DFT-r2SCAN run on cesium rubidium magnesium hydride (Cs2RbMg3H9) (R-3m, No. 166), -3% [11-20] uniaxial strain finished: mean atomic volume = 15.8 Å³ per atom
DFT-PBEsol run on ordered Ba0.8Sr0.2Au (P4/mmm, No. 123), (110) surface, 11.0 Å thick film finished: work function φ = 2.42 eV
DFT-r2SCAN run on Ti-V-Pt compound TiVPt6 (P4/mmm, No. 123) finished: N(E) within ~0.4 eV of E_F = 0.645 states/eV per atom, spin polarization near the Fermi level = 43.88 %, maximum spin magnetic moment on a single atom = 1.811 Bohr magnetons
DFT-PBEsol run on Sr3Ca3SnS8 (R-3m), +1.5% uniaxial strain along [11-20] (remark: doubtful) finished: mean electronic dielectric constant ε_∞ = 5.085, n_∞ (orientational average) = 2.255
DFT-r2SCAN run on Ba2Au12Al7 (P-6) finished: calculated E_gap = 0.00 eV
r2SCAN+rVV10 run on ordered Ba2.5Sr0.5As2 (Immm, No. 71) finished: Bader volume averaged over Ba sites = 34.9 Å^3, Bader volume averaged over Sr sites = 23.2 Å^3, Bader volume averaged over As sites = 52.7 Å^3
DFT-HSE06 run on barium vanadium oxide (Ba2V2O7) (P-1, No. 2) finished: net magnetization = 0.00 μ_B/atom
DFT-r2SCAN run on HfWGa (Pmmn) finished: mean atomic volume = 17.4 Å³ per atom
r2SCAN+rVV10 run on monolayer HfS2 on Bi(01-12) finished: unrelaxed work of separation W_sep = 0.344 J/m2, out-of-plane spacing between the 2D layer and the electrode = 3.45 Å, contact work function = 4.26 eV
HSE06 with spin–orbit coupling run on Sb2Te3 (C2/m), holes finished: Seebeck coefficient at 300 K and a carrier concentration of 1e+18 cm⁻³ = 366 uV/K, Seebeck coefficient at 300 K and a carrier concentration of 1e+19 cm⁻³ = 184 uV/K, Seebeck coefficient at 300 K and a carrier concentration of 1e+20 cm⁻³ = 85 uV/K, Seebeck coefficient at 300 K and a carrier concentration of 1e+21 cm⁻³ = 25 uV/K
DFT-r2SCAN run on La-Zn-Al compound LaZnAl3 (I-4m2, No. 119) finished: imaginary part of the dielectric constant due to interband transitions at 3 eV = 20, imaginary part of the dielectric constant due to interband transitions at 5 eV = 7.3
r2SCAN+rVV10 run on P6_3/mmc Zn(0001) on top of Cmc2_1 Y3GaO6(110) finished: smallest cross-interface atomic separation = 2.09 Å, interface dipole potential = 1.48 eV
RPBE run on palladium selenide (Pd7Se4) (P2_12_12, No. 18), (001) surface finished: adsorption energy of atomic hydrogen at the GGA-RPBE level = -0.06 eV, DFT-RPBE OOH adsorption energy = 4.255 eV, RPBE ΔΔE_ads (H − OOH) = -4.31 eV
r2SCAN+rVV10 run on strontium yttrium uranium sulfide (Sr2YUS6) (P2_1/c, No. 14) finished: Bader volume averaged over Sr sites = 19.2 Å^3, Bader volume averaged over Y sites = 14.3 Å^3, Bader volume averaged over U sites = 18.1 Å^3, Bader volume averaged over S sites = 30.9 Å^3
DFT-r2SCAN run on Ni2AuZn4 (I4/mmm) finished: EFG V_zz (Ni) = -2.31 ×10²¹ V/m², EFG asymmetry parameter η at the Ni site = 0.24, Ni quadrupolar coupling constant C_Q (absolute value) = 9.05 MHz, max. NQR freq. (Ni) = 4.57 MHz, EFG V_zz (Zn) = 6.59 ×10²¹ V/m², EFG asymmetry parameter η at the Zn site = 0.17
r2SCAN+U run on Ba3Fe2SnO9 (P-3m1) finished: phonon band centre = 268 cm^-1, Debye characteristic temperature from the first moment of the phonon spectrum = 515 K, largest gap in the vibrational density of states (VDOS) = 90 cm^-1, zero-point vibrational energy = 49.9 meV atom⁻¹, isochoric specific heat capacity (298 K) = 0.406 J/(g K)
r2SCAN with HSE06 band edges run on RhSn on 3C-SiC(110) (remark: this method failed its lab check) finished: Φ_Bn = 0.96 eV, Φ_Bp = 1.26 eV
DFT-r2SCAN run on Sn6ON7 (R3m, No. 160) finished: smallest principal value of ħω_p = 2.88 eV, E_p,mid/E_p,max of the three principal plasma energies = 0.93, solar absorptance of a flat surface = 73 %, T_vis (daylight, 10 nm thick film) = 87 %, plasmonic quality factor −ε_1/ε_2 at 633 nm = 0.00, R(633 nm) = 15 %
r2SCAN+rVV10 run on F-43m NiMnSb(100) on top of Fm-3m PaAs(100) finished: work of interfacial separation = 3.29 J/m2, smallest cross-interface atomic separation = 2.46 Å, contact potential = 0.53 eV
DFT-r2SCAN run on Mg-Au-Ga compound Mg2Au4Ga (C2/m, No. 12) finished: formation energy from the elements = -0.34 eV atom⁻¹
DFT-r2SCAN run on Cs2TiH4F10 (P2_1/c, No. 14) finished: Ti quadrupolar coupling constant C_Q (absolute value) = 16.8 MHz, max. NQR freq. (Ti) = 3.57 MHz
DFT-r2SCAN run on lead zinc sulfide (Pb3Zn2S5) (I-4m2, No. 119) finished: m_e* = 1.02 m_0
DFT-r2SCAN run on zirconium iron gallium germanide (Zr3Fe3GaGe2) (P-62m, No. 189) finished: EFG V_zz (Zr) = 0.97 ×10²¹ V/m², EFG asymmetry parameter η at the Zr site = 0.05, Zr quadrupolar coupling constant C_Q (absolute value) = 4.11 MHz, max. NQR freq. (Zr) = 1.23 MHz, EFG V_zz (Fe) = -2.80 ×10²¹ V/m², EFG asymmetry parameter η at the Fe site = 0.88
DFT-r2SCAN run on full-Heusler Pd2MnSn finished: C11 = 156 GPa, C12 = 134 GPa, C44 = 72.5 GPa